With r²SCAN+rVV10, we obtain for NbTl2KS4 (space group Pmn2_1, orthorhombic) a ⟨q_Bader⟩(K) of 0.84 e, a ⟨q_Bader⟩(Tl) of 0.61 e, a ⟨q_Bader⟩(Nb) of 1.93 e and a ⟨q_Bader⟩(S) of -1.00 e.

Calculations on Y3MgCu4 (space group R-3m) with DFT-r2SCAN yield a ⟨q_Bader⟩(Y) of 1.52 e, a ⟨q_Bader⟩(Mg) of 1.47 e and a ⟨q_Bader⟩(Cu) of -1.51 e.

Calculations on MnNbGe (space group P-62m, hexagonal) with DFT-r2SCAN yield a ⟨q_Bader⟩(Nb) of 0.92 e, a ⟨q_Bader⟩(Mn) of 0.31 e and a ⟨q_Bader⟩(Ge) of -1.23 e.

Calculations on Rb2ThAs2O8 (space group P2_1/c, monoclinic) with DFT-r2SCAN yield a ⟨q_Bader⟩(Rb) of 0.88 e, a ⟨q_Bader⟩(Th) of 2.90 e, a ⟨q_Bader⟩(As) of 2.80 e and a ⟨q_Bader⟩(O) of -1.28 e.

Calculations on InIr8 (space group I4/mmm, tetragonal) with DFT-r2SCAN yield a ⟨q_Bader⟩(Ir) of -0.13 e and a ⟨q_Bader⟩(In) of 1.00 e.

With r²SCAN+rVV10, we obtain for C26H6F10N2 (space group P-1, triclinic) a ⟨q_Bader⟩(C) of 0.33 e, a ⟨q_Bader⟩(H) of 0.09 e, a ⟨q_Bader⟩(N) of -1.27 e and a ⟨q_Bader⟩(F) of -0.67 e.

Calculations on ScAu8Zn4 (space group I4/mmm) with DFT-r2SCAN yield a ⟨q_Bader⟩(Sc) of 1.76 e, a ⟨q_Bader⟩(Au) of -0.51 e and a ⟨q_Bader⟩(Zn) of 0.58 e.

With r²SCAN+U+rVV10, we obtain for O1-cobalt(IV) oxide a ⟨q_Bader⟩(Co) of 1.68 e and a ⟨q_Bader⟩(O) of -0.84 e.